Crystal  Space group  Method  Result
double perovskite CrMn₂SbO₆  -  r²SCAN+U  unit cell volume (Z = 2) 212.8 Å³; volume per atom 10.64 Å³
NbTa₂TiC₄  Pmm2  optPBE-vdW  cell volume 88.89 Å³; number of atoms in the cell 8
Ni₃La₂Ge  R-3m  r²SCAN  unit-cell volume (hexagonal axes, Z = 3) 312.8 Å³
OsTa₂  P-3m1  SevenNet-l3i5 (machine-learned potential)  volume of the unit cell (6 atoms) 101.3 Å³